First-principles data

Compound	Space group	Functional	Remark	Result
mercury arsenide HgAs₂	Pna2₁	HSEsol	-	total magnetic moment per formula unit 0.00 μB
L12 PtNi₃	-	HSE06	-	magnetic moment 2.84 μB/formula unit
Zr-Al compound Zr₃Al₂	P4₂/mnm	r2SCAN	the magnetic order is undecided	total spin moment 0.2 μB/formula unit
indium chromium platinum oxide In₆Cr₂PtO₈	R3̄m	PBE+U	another spin order may be lower	net moment per formula unit 6.00 μB
Na3Nb12O31	Pm	r2SCAN	-	magnetic moment 0.00 μB per formula unit
NiGe₃S₈F₄₈	C2/m	r²SCAN+rVV10	-	total spin moment 0.00 μB/formula unit
Nb-Be-Ga compound Nb₃Be₃Ga₂	Cmcm	r2SCAN	-	total magnetic moment 0.00 μB/formula unit
strontium gold antimonide SrAuSb	P6₃/mmc	r²SCAN+rVV10	-	total magnetic moment 0.00 μB/formula unit